KCaScF6 (P-6) by r2SCAN meta-GGA -> unit-cell volume (9 atoms) 109.7 Å³
ilmenite-type KSbO3 by r2SCAN+rVV10 -> conventional cell volume (hexagonal axes) 455.1 Å³, number of formula units Z 6
CsK4Br5 (P4/nmm) by r2SCAN+rVV10 -> conventional cell volume (20 atoms) 754.4 Å³
B-Nb2O5 (C2/c) by GGA-PBEsol -> cell volume V 335.4 Å³, number of atoms in the cell 28
Ba2H3NSe6 (P-62m) by GGA-PBEsol -> conventional cell volume 280.2 Å³, number of formula units Z 1
CoSiC (F-43m) by GGA-PBEsol -> unit cell volume 121.6 Å³, number of formula units Z 4
Y3Co2Ga (P4/mmm) by SevenNet-l3i5 (machine-learned potential) -> unit cell volume (Z = 1) 121.2 Å³, volume per atom 20.20 Å³
Cs2UCl6 (P-3m1) by r2SCAN meta-GGA -> cell volume 298.1 Å³, number of atoms in the cell 9
BaYZn4 (C2/m) by HSE06 hybrid DFT -> cell volume (12 atoms) 294.2 Å³, volume per atom 24.52 Å³
Hg2SSe (R-3m) by TPSS -> unit cell volume (hexagonal axes) 272.8 Å³, number of atoms in the cell 12
Hg2TeF5 (Cm) by DFT-LDA -> unit-cell volume (Z = 12) 1670 Å³
Na2C2O4 (P21/c) by r2SCAN+rVV10 -> cell volume V (Z = 2) 180.6 Å³
CrMnB8 (P2/m) by SevenNet-l3i5 (machine-learned potential) -> conventional cell volume 73.43 Å³, number of formula units Z 1
BiTi8O7 (Cmmm) by r2SCAN meta-GGA -> volume of the unit cell (Z = 2) 397.1 Å³, volume per atom 12.41 Å³
RbLa2I4Br (I4/mcm) by HSE06+D3 -> volume of the unit cell 1104 Å³, number of atoms in the cell 32
ZrIrSn (P-62c) by HSE06 hybrid DFT -> unit cell volume 341.6 Å³, number of atoms in the cell 18
PdAs2 (C2/c) by GGA-PBE -> cell volume V (Z = 4) 248.4 Å³, volume per atom 20.70 Å³
Zr3AuN (Cmcm) by r2SCAN meta-GGA -> volume of the unit cell 351.2 Å³, number of atoms in the cell 20
YZrSb (P4/nmm) by GAM -> volume of the unit cell 152.7 Å³, number of atoms in the cell 6
WFePt2 (P4/mmm) by r2SCAN meta-GGA -> unit cell volume (Z = 1) 58.44 Å³
MgB2C2 (Pbcn) by GGA-PBEsol -> conventional cell volume 189.0 Å³, number of atoms in the cell 20, volume per atom 9.450 Å³
Cr5O12 (Pbcn) by r2SCAN+U -> cell volume V 808.5 Å³, number of atoms in the cell 68, volume per atom 11.89 Å³
BaCu2Te2 (Pnma) by r2SCAN meta-GGA -> unit cell volume (20 atoms) 517.5 Å³
LiBa4Ni (F-43m) by r2SCAN meta-GGA -> unit cell volume (96 atoms) 4094 Å³
HfPo (P6_3/mmc) by GGA-PBEsol -> conventional cell volume (4 atoms) 99.85 Å³
TiSi2O6 (C2) by SevenNet-l3i5+D3(BJ) (machine-learned potential) -> unit cell volume 257.8 Å³, number of formula units Z 2
NpSi2 (I4_1/amd) by r2SCAN meta-GGA -> unit cell volume (12 atoms) 227.8 Å³
H4Pb2CuO4BrCl (P4mm) by GGA-PBEsol -> unit cell volume (13 atoms) 194.1 Å³
ε-TaN (P-62m) by PET-OMat-S (machine-learned potential) -> volume of the unit cell (Z = 3) 69.36 Å³, volume per atom 11.56 Å³
Hf5Te4 (I4/m) by PET-OMAD-S (machine-learned potential) -> conventional cell volume 421.5 Å³, number of atoms in the cell 18
Cs2NaBiI6 (I4/mmm) by PET-OMat-S (machine-learned potential) -> cell volume V 983.2 Å³, number of atoms in the cell 20
La2TiNbGe2 (P-4m2) by r2SCAN meta-GGA -> conventional cell volume 142.4 Å³, number of formula units Z 1